compound	space group	method	remark	result
hexagonal SrZnSi (strontium zinc silicide)	P-6m2	DFT (PBEsol)	-	net magnetic moment 0.00 μB/formula unit
tetragonal TiCrSbO6	P-421m	r²SCAN+U	-	magnetic moment per formula unit 0.00 μB
ZrTi3N4	Cmmm	DFT (PBEsol)	-	M_tot per f.u. 0.00 μB
triclinic Na3V2O5 (sodium vanadium oxide)	P-1	DFT (r2SCAN)	-	total spin moment 3.0 μB/formula unit
Ti2Ho2O7 pyrochlore	-	DFT (r2SCAN)	4f moments left out	magnetic moment 0.00 μB per formula unit
hexagonal LiNbO2 (lithium niobium oxide)	P63/mmc	r²SCAN+D4	-	total spin moment 0.00 μB per formula unit
monoclinic TiScYCaO6	Pc	DFT (r2SCAN)	-	magnetic moment 0.00 μB/formula unit
orthorhombic Ga2CdSiP4	Pmn21	r²SCAN+rVV10	-	net magnetic moment 0.00 μB per formula unit